Simulation summary

Eu2PdSi3 [P6/mmm]
functional: DFT (r2SCAN)
percent change in lattice parameter a per 1% change in volume: 0.21
relative change in cell parameter c (%) for a relative volume change of 1%: 0.58

defect chalcopyrite ZnAl$_{2}$Te$_{4}$
functional: r2SCAN+rVV10
percent change in lattice parameter a per 1% change in volume: 0.35
relative change in cell parameter c (%) for a relative volume change of 1%: 0.29

BaIn$_{2}$ intermetallic [Imma]
functional: DFT (r2SCAN)
percent change in lattice parameter a per 1% change in volume: 0.33
percent change in lattice parameter b per 1% change in volume: 0.31
relative change in cell parameter c (%) for a relative volume change of 1%: 0.37

scheelite CaWO$_{4}$
functional: DFT (r2SCAN)
percent change in lattice parameter a per 1% change in volume: 0.30
relative change in cell parameter c (%) for a relative volume change of 1%: 0.40

Sr$_{7}$H$_{12}$Br$_{2}$ [P$\bar{6}$]
functional: DFT (r2SCAN)
percent change in lattice parameter a per 1% change in volume: 0.35
relative change in cell parameter c (%) for a relative volume change of 1%: 0.29

ThCr2Si2-type BaRh2As2 [I4/mmm]
functional: DFT (r2SCAN)
percent change in lattice parameter a per 1% change in volume: 0.25
relative change in cell parameter c (%) for a relative volume change of 1%: 0.50

BaMnAsF [P4/nmm]
functional: DFT (r2SCAN)
percent change in lattice parameter a per 1% change in volume: 0.30
relative change in cell parameter c (%) for a relative volume change of 1%: 0.39

DySnGe [Cmcm]
functional: DFT (r2SCAN)
percent change in lattice parameter a per 1% change in volume: 0.17
percent change in lattice parameter b per 1% change in volume: 0.57
relative change in cell parameter c (%) for a relative volume change of 1%: 0.26

columbite-type MnTa$_{2}$O$_{6}$
functional: r2SCAN+U
percent change in lattice parameter a per 1% change in volume: 0.31
percent change in lattice parameter b per 1% change in volume: 0.44
relative change in cell parameter c (%) for a relative volume change of 1%: 0.25

ordered In$_{0.5}$Al$_{0.5}$N [I$\bar{4}$2d]
functional: DFT (r2SCAN)
percent change in lattice parameter a per 1% change in volume: 0.32
relative change in cell parameter c (%) for a relative volume change of 1%: 0.36

Yb4Mg3H14 [P-62m]
functional: DFT (r2SCAN)
percent change in lattice parameter a per 1% change in volume: 0.31
relative change in cell parameter c (%) for a relative volume change of 1%: 0.38

In$_{2}$SiF$_{6}$ [Fmmm]
functional: r2SCAN+rVV10
percent change in lattice parameter a per 1% change in volume: 0.24
percent change in lattice parameter b per 1% change in volume: 0.16
relative change in cell parameter c (%) for a relative volume change of 1%: 0.60

rhombohedral Ca$_{3}$SiO$_{5}$
functional: DFT (r2SCAN)
percent change in lattice parameter a per 1% change in volume: 0.28
relative change in cell parameter c (%) for a relative volume change of 1%: 0.43

Sr$_{2}$SiS$_{4}$ [P2$_{1}$/m]
functional: DFT (r2SCAN)
percent change in lattice parameter a per 1% change in volume: 0.36
percent change in lattice parameter b per 1% change in volume: 0.38
relative change in cell parameter c (%) for a relative volume change of 1%: 0.22

cerium silver germanide (CeAgGe) [P6$_{3}$mc]
functional: DFT (r2SCAN)
percent change in lattice parameter a per 1% change in volume: 0.19
relative change in cell parameter c (%) for a relative volume change of 1%: 0.62

ErHCl [R$\bar{3}$m]
functional: r2SCAN+rVV10
percent change in lattice parameter a per 1% change in volume: 0.15
relative change in cell parameter c (%) for a relative volume change of 1%: 0.70